| Crystal | Space group | Theory | Result |
|---|---|---|---|
| In7Te10 | R32 | r²SCAN+rVV10 | In 5s orbital occupancy per atom 1.1; occupied In 5s band center relative to the valence band maximum -5.86 eV; In 5p orbital occupancy per atom 1.7; Te 5s orbital occupancy per atom 1.7; occupied Te 5s band center relative to the valence band maximum -10.74 eV; Te 5p orbital occupancy per atom 4.3 |
| Sc3AgC | I4/mcm | DFT-r2SCAN | Sc 3d orbital occupancy per atom 1.8; mean energy of the filled scandium 3d states measured from the Fermi level -1.74 eV; Ag 4d orbital occupancy per atom 9.7; mean energy of the filled silver 4d states measured from the Fermi level -5.00 eV; C 2p orbital occupancy per atom 3.6; mean energy of the filled carbon 2p states measured from the Fermi level -2.35 eV |
| Pt4Ag | Immm | DFT-r2SCAN | Pt 5d orbital occupancy per atom 9.0; mean energy of the filled platinum 5d states measured from the Fermi level -3.12 eV; Ag 4d orbital occupancy per atom 9.8; mean energy of the filled silver 4d states measured from the Fermi level -4.43 eV |
| Bi2FeO6 | P42/mnm | r²SCAN+U | Bi 6s orbital occupancy per atom 1.2; mean energy of the filled bismuth 6s states measured from the Fermi level -9.94 eV; Bi 6p orbital occupancy per atom 1.1; mean energy of the filled bismuth 6p states measured from the Fermi level -5.40 eV; Fe 3d orbital occupancy per atom 5.6; mean energy of the filled iron 3d states measured from the Fermi level -6.76 eV |
| ScRhPdPt | Pmmm | DFT-r2SCAN | Pt 5d orbital occupancy per atom 9.0; mean energy of the filled platinum 5d states measured from the Fermi level -3.37 eV |
| Tm4Zn5Ge6 | Cmc21 | DFT-r2SCAN | Ge 4p orbital occupancy per atom 3.5; mean energy of the filled germanium 4p states measured from the Fermi level -3.23 eV |
| NiTiVS4 | Cm | DFT-r2SCAN | Ni 3d orbital occupancy per atom 8.5; occupied Ni 3d band center relative to the valence band maximum -2.82 eV; Ti 3d orbital occupancy per atom 2.7; occupied Ti 3d band center relative to the valence band maximum -3.22 eV; V 3d orbital occupancy per atom 3.8; occupied V 3d band center relative to the valence band maximum -1.92 eV |
| Ba3WO6 | P21/c | DFT-r2SCAN | Ba 5p orbital occupancy per atom 5.9; occupied Ba 5p band center relative to the valence band maximum -10.71 eV; W 5d orbital occupancy per atom 3.1; occupied W 5d band center relative to the valence band maximum -3.67 eV; O 2p orbital occupancy per atom 5.2; occupied O 2p band center relative to the valence band maximum -1.70 eV |